compound, symmetry, case, functional, calculated band-gap energy [eV]
AgO3Ti, P-1, -, DFT-HSE06, 1.24
Cl6InPbV, P312, -, DFT-HSE06, 1.84
RuS6Zr3, R-3, -, DFT-r2SCAN, 0.00
Pt3Se4Te2, P3m1, uniaxial [11-20] strain of +1.6%, rVV10, 0.00